First-principles data

Calculations on Dy4Te3S4 (C2/m) with r2SCAN yield a unit cell volume (22 atoms) of 609.6 Å³.
With r²SCAN+rVV10, we obtain for lanthanum monoxide (Cm) a unit cell volume (Z = 28) of 1002 Å³.
Calculations on Hf3Ta3In2 (I4mm) with HSE06 yield a unit cell volume (Z = 2) of 325.8 Å³.
Calculations on copper(II) sulfide (F-43m) with PBEsol yield a unit cell volume of 134.5 Å³ and a number of atoms in the cell of 8.
Calculations on Ca3ZnN (Pm-3m) with LDA yield a unit cell volume (Z = 1) of 108.1 Å³.
With r²SCAN+rVV10, we obtain for α-uranium trioxide (P-3m1) a unit cell volume (4 atoms) of 50.68 Å³.
Calculations on gallium arsenide with r²SCANh yield a unit cell volume of 180.4 Å³, a number of formula units Z of 4 and a volume per atom of 22.54 Å³.
With SevenNet-0 (machine-learned potential), we obtain for Ge8S2Se3Te3 (Pmm2) a unit cell volume (16 atoms) of 403.3 Å³.
Calculations on PtAu4Cu5 (P4/mmm) with PBEsol yield a unit cell volume of 139.9 Å³ and a number of formula units Z of 1.
With PBEsol, we obtain for vanadium(III) oxyfluoride (Pnma) a unit cell volume of 116.2 Å³, a number of atoms in the cell of 12 and a volume per atom of 9.688 Å³.
Calculations on copper germanide (P6_3/mmc) with r2SCAN yield a unit cell volume (Z = 2) of 98.64 Å³.
With r²SCAN+SOC, we obtain for TiTaNbAl9 (Fmm2) a unit cell volume (Z = 4) of 752.9 Å³.